Calculated properties

formula  space group  functional  result
C2H6O6S2Zn  Cc  r²SCAN+rVV10  density-of-states mass of conduction electrons 1.6 m_e; effective DOS Nc (T = 300 K) 5.1e+19 cm⁻³; energy of the next conduction band above the lowest one 0.18 eV; hole effective mass mh* 4.5 m_e; valence-band density-of-states effective mass 9.4 m_e; NV (300 K) 7.2e+20 cm⁻³
Ag5BiS4  Immm  r²SCAN  density-of-states mass of conduction electrons 1.1 m_e; effective DOS Nc (T = 300 K) 3.1e+19 cm⁻³; energy of the next conduction band above the lowest one 0.68 eV; hole effective mass mh* 0.35 m_e; valence-band density-of-states effective mass 1.6 m_e; NV (300 K) 5.2e+19 cm⁻³
Ba2ScNpO6  C2/m  r²SCAN  density-of-states mass of conduction electrons 2.2 m_e; effective DOS Nc (T = 300 K) 8.5e+19 cm⁻³; separation between the lowest conduction band and the next one of the same spin 0.02 eV; energy separation to the opposite-spin conduction band minimum 0.48 eV; hole effective mass mh* 4.4 m_e; valence-band density-of-states effective mass 2.8 m_e
Tl3CeSb2Se6  C2/m  r²SCAN+rVV10  density-of-states mass of conduction electrons 0.19 m_e; effective DOS Nc (T = 300 K) 2.1e+18 cm⁻³; separation between the lowest conduction band and the next one of the same spin 0.64 eV; energy separation to the opposite-spin conduction band minimum 0.02 eV; valence-band density-of-states effective mass 20 m_e; NV (300 K) 2.3e+21 cm⁻³
CsWH2Cl8  P-1  r²SCAN+U+rVV10  density-of-states mass of conduction electrons 7.1 m_e; effective DOS Nc (T = 300 K) 4.7e+20 cm⁻³; separation between the lowest conduction band and the next one of the same spin 0.02 eV; hole effective mass mh* 12 m_e; valence-band density-of-states effective mass 7.8 m_e; NV (300 K) 5.5e+20 cm⁻³
Sr5TaN5  Pbcm  r²SCAN  density-of-states mass of conduction electrons 0.41 m_e; effective DOS Nc (T = 300 K) 6.5e+18 cm⁻³; energy of the next conduction band above the lowest one 0.50 eV; hole effective mass mh* 5.5 m_e; valence-band density-of-states effective mass 7.8 m_e; NV (300 K) 5.4e+20 cm⁻³
CsCuScF6  Imma  r²SCAN  density-of-states mass of conduction electrons 11 m_e; effective DOS Nc (T = 300 K) 9.2e+20 cm⁻³; separation between the lowest conduction band and the next one of the same spin 3.18 eV; hole effective mass mh* 8.4 m_e; valence-band density-of-states effective mass 10 m_e; NV (300 K) 8.3e+20 cm⁻³
Tl2AgF8  C2/m  r²SCAN  density-of-states mass of conduction electrons 2.0 m_e; effective DOS Nc (T = 300 K) 7.1e+19 cm⁻³; separation between the lowest conduction band and the next one of the same spin 0.75 eV; hole effective mass mh* 3.4 m_e; valence-band density-of-states effective mass 7.0 m_e; NV (300 K) 4.7e+20 cm⁻³
TlMnCrS3  P2_1/m  r²SCAN  density-of-states mass of conduction electrons 2.3 m_e; effective DOS Nc (T = 300 K) 8.6e+19 cm⁻³; separation between the lowest conduction band and the next one of the same spin 0.00 eV; hole effective mass mh* 1.4 m_e; valence-band density-of-states effective mass 3.6 m_e; NV (300 K) 1.7e+20 cm⁻³
RbMgTiF6  Imma  r²SCAN+U  density-of-states mass of conduction electrons 10 m_e; effective DOS Nc (T = 300 K) 8.1e+20 cm⁻³; separation between the lowest conduction band and the next one of the same spin 0.07 eV; energy separation to the opposite-spin conduction band minimum 0.63 eV; hole effective mass mh* 38 m_e; valence-band density-of-states effective mass 21 m_e
Zn2As2O7  C2/m  r²SCAN  density-of-states mass of conduction electrons 0.32 m_e; effective DOS Nc (T = 300 K) 4.4e+18 cm⁻³; energy of the next conduction band above the lowest one 4.30 eV; hole effective mass mh* 1.6 m_e; valence-band density-of-states effective mass 2.3 m_e; NV (300 K) 8.5e+19 cm⁻³
TcH3C2O2Cl2  P-1  r²SCAN+rVV10  density-of-states mass of conduction electrons 18 m_e; effective DOS Nc (T = 300 K) 1.9e+21 cm⁻³; separation between the lowest conduction band and the next one of the same spin 0.00 eV; hole effective mass mh* 6.6 m_e; valence-band density-of-states effective mass 7.4 m_e; NV (300 K) 5e+20 cm⁻³
NaCaAs  F-43m  r²SCAN+rVV10  density-of-states mass of conduction electrons 1.3 m_e; effective DOS Nc (T = 300 K) 3.6e+19 cm⁻³; energy of the next conduction band above the lowest one 1.80 eV; hole effective mass mh* 3.4 m_e; valence-band density-of-states effective mass 23 m_e; NV (300 K) 2.7e+21 cm⁻³
Li2Pd(OH)6  P-3  r²SCAN+rVV10  density-of-states mass of conduction electrons 4.7 m_e; effective DOS Nc (T = 300 K) 2.6e+20 cm⁻³; energy of the next conduction band above the lowest one 0.02 eV; hole effective mass mh* 3.5 m_e; valence-band density-of-states effective mass 6.2 m_e; NV (300 K) 3.9e+20 cm⁻³
NaNiIO6  P312  r²SCAN  density-of-states mass of conduction electrons 6.4 m_e; effective DOS Nc (T = 300 K) 4.1e+20 cm⁻³; energy of the next conduction band above the lowest one 0.29 eV; hole effective mass mh* 6.2 m_e; valence-band density-of-states effective mass 8.4 m_e; NV (300 K) 6.1e+20 cm⁻³
Rb2Ag2PaTe4  C2/m  r²SCAN+rVV10  density-of-states mass of conduction electrons 7.8 m_e; effective DOS Nc (T = 300 K) 5.5e+20 cm⁻³; separation between the lowest conduction band and the next one of the same spin 0.08 eV; valence-band density-of-states effective mass 20 m_e; NV (300 K) 2.3e+21 cm⁻³; splitting between the top valence band and the next same-spin band 0.30 eV